Calculated properties

Crystal  Space group  System  Functional  Result
MgHfZn2  P4/mmm, #123  -  r2SCAN meta-GGA  energy above the convex hull 27 meV atom⁻¹; cohesive energy 2.94 eV atom⁻¹; density of states at the Fermi energy 0.33 per eV per atom; band value of the electronic specific heat coefficient 3.16 mJ/(mol K²); mass density 7.98 g/cm³; E_form (SOC) -0.188 eV atom⁻¹
Mn23B2C4  Imm2  -  r2SCAN meta-GGA  energy above the convex hull 78 meV atom⁻¹; cohesive energy 4.08 eV atom⁻¹; density of states at the Fermi energy 0.60 per eV per atom; band value of the electronic specific heat coefficient 41.2 mJ/(mol K²); mass density 7.09 g/cm³
Mo2N  I41/amd  +2.4% uniaxial strain along [110], other dimensions held  PBEsol+DMFT  γ 6.369 mJ/(mol K²)
NiSnS  Pca2_1, #29  -  r2SCAN meta-GGA  energy above the convex hull 6 meV atom⁻¹; cohesive energy 4.04 eV atom⁻¹; density of states at the Fermi energy 0.10 per eV per atom; band value of the electronic specific heat coefficient 0.69 mJ/(mol K²); mass density 6.81 g/cm³; E_form (SOC) -0.413 eV atom⁻¹
wolframite indium niobate (InNbO4)  -  -  r2SCAN meta-GGA  S_vib(50 K) 6.0 J/(mol K); S_vib(100 K) 25.8 J/(mol K); S_vib(200 K) 72.0 J/(mol K); S_vib(298 K) 112.8 J/(mol K); S_vib(600 K) 202.2 J/(mol K); S_vib(1000 K) 274.8 J/(mol K)
Y3Mg3PdPt2  P-62m, #189  -  r2SCAN meta-GGA  energy above the convex hull 2 meV atom⁻¹; cohesive energy 4.57 eV atom⁻¹; density of states at the Fermi energy 0.87 per eV per atom; band value of the electronic specific heat coefficient 18.36 mJ/(mol K²); mass density 7.24 g/cm³; E_form (SOC) -0.897 eV atom⁻¹
BaPtIn  P213  -  r2SCAN meta-GGA  energy above the convex hull 0.0 meV atom⁻¹; cohesive energy 4.20 eV atom⁻¹; density of states at the Fermi energy 0.52 per eV per atom; band value of the electronic specific heat coefficient 3.66 mJ/(mol K²); mass density 7.92 g/cm³; E_form (SOC) -0.797 eV atom⁻¹
CaCdGe  P-62m  -  r2SCAN meta-GGA  energy above the convex hull 0.0 meV atom⁻¹; cohesive energy 2.92 eV atom⁻¹; density of states at the Fermi energy 0.04 per eV per atom; band value of the electronic specific heat coefficient 0.30 mJ/(mol K²); mass density 5.43 g/cm³